Simulation summary

Task: estimate the r²SCAN result for the La₂MgO₄(101) surface [I4/mmm] (MgO-terminated, with O beneath, from the bulk band edges).
Answer: surface electron affinity (EA) 2.40 eV

Task: estimate the HSE06 result for the H-LaBO₃(101̄) surface (terminated by 2 O, with B beneath, from the bulk band edges).
Answer: surface electron affinity (EA) 0.68 eV

Q: What does r²SCAN give for the ordered Ge₀.₄₃₇₅Si₀.₅₆₂₅(001) surface [Pm] (Ge₂Si₂-terminated, with GeSi₃, Ge₃Si, GeSi₃, Ge₂Si₂ and GeSi₃ beneath, from the bulk band edges)?
A: The surface electron affinity (EA) is 4.39 eV.

Task: estimate the r²SCAN result for the (010) surface of α′H-Ca2SiO4 [Pnma] (ending in half a plane of Ca over O, from the bulk band edges).
Answer: surface electron affinity (EA) 0.03 eV

Task: estimate the r²SCAN result for the AgNb₃O₈(110) surface [Ibam] (O-terminated, with O and 2 O beneath, from the bulk band edges).
Answer: surface electron affinity (EA) 5.63 eV

Q: What does r²SCAN give for the B-type Tb₂Si₂O₇(011̄) surface (terminated by 3 O, with O beneath, from the bulk band edges) (remark: 4f levels left out)?
A: The surface electron affinity (EA) is 2.25 eV.

Q: What does HSE06 give for the Ca₂GeB₂O₇(100) surface [P4̄2₁m] (O-terminated, with Ca beneath, from the bulk band edges)?
A: The surface electron affinity (EA) is 0.87 eV.

Q: What does HSE06 give for the ordered AgGaTe₀.₅Se₁.₅(001) surface [C2] (Se-terminated, with Ga beneath, from the bulk band edges)?
A: The surface electron affinity (EA) is 4.58 eV.

Q: What does HSE06 give for the (10-11) surface of Ba3ZnO4 [R-3c] (ending in half a plane of BaZnO over Ba, from the bulk band edges)?
A: The surface electron affinity (EA) is 0.54 eV.

Q: What does PBEsol give for the (001) surface of PtS2 [Fd-3m] (10.0 Å film)?
A: The surface electron affinity (EA) is 5.26 eV.

Task: estimate the r2SCAN+U result for the LiLa₄NiO₈(110) surface [Cmmm] (terminated by a half-occupied layer of Li, with La beneath, from the bulk band edges).
Answer: surface electron affinity (EA) 1.63 eV

Q: What does HSE06@PBE give for the ordered Ge₀.₅Si₀.₅O₂(010) surface [Pc] (7.1 Å thick film)?
A: The surface electron affinity (EA) is 4.33 eV.

Task: estimate the HSE06 result for the (110) surface of K3AuO [Pm-3m] (ending in half a plane of K over KAuO, from the bulk band edges) (remark: The ionisation energy lies outside the usual range, so it may be wrong).
Answer: surface electron affinity (EA) 0.79 eV

Q: What does r²SCAN give for the Ca₂Ga₂O₅(110) surface [Ima2] (terminated by a half-occupied layer of Ga, with CaO beneath, from the bulk band edges)?
A: The surface electron affinity (EA) is 2.64 eV.

Q: What does HSE06 give for the (101) surface of Ba3In2O6 [I4/mmm] (ending in InO over O, from the bulk band edges)?
A: The surface electron affinity (EA) is 2.79 eV.

Q: What does HSE06 give for the Ruddlesden-Popper SrLa₂Al₂O₇(103) surface [I4/mmm] (terminated by a half-occupied layer of Sr, with O beneath, from the bulk band edges)?
A: The surface electron affinity (EA) is 1.06 eV.